Computed values

When Zn₃Sn₃Se₄Te₂ (C2/m) is calculated with PBEsol, the conventional cell volume (Z = 2) is 583.9 Å³ and the volume per atom is 24.33 Å³.